Within rev-vdW-DF2, triclinic (NO)(SO2)(BF4) in P1 is found to have a total magnetization of 0.00 μB per formula unit.